DFT results

When tetragonal Ca4Li2PNSe2 [I4/mmm, tetragonal] is calculated with DFT (PBEsol), the reciprocal of the direction-averaged inverse hole effective mass is 0.357 m₀ and the maximum phonon frequency at Γ (simulation cell) is 708.2 cm^-1.